- potassium cyanide (Pmmn): revTPSS modulus of elasticity in shear (isotropic) 5.49 GPa, Young's modulus of a randomly oriented polycrystal 14.6 GPa, ν (polycrystalline) 0.332
- rock-salt PbSe (Fm-3m): r²SCAN modulus of elasticity in shear (isotropic) 29.5 GPa, Young's modulus of a randomly oriented polycrystal 74.4 GPa, elastic tensor component C11 129 GPa, elastic tensor component C12 13.2 GPa, elastic tensor component C13 13.2 GPa, elastic tensor component C33 129 GPa [measured: shear modulus = 25.9 GPa (clausthalite), Young's modulus = 66.9 GPa (clausthalite), C11 = 123.7 GPa (rock salt, 298 K), C12 = 19.3 GPa (rock salt, 298 K)]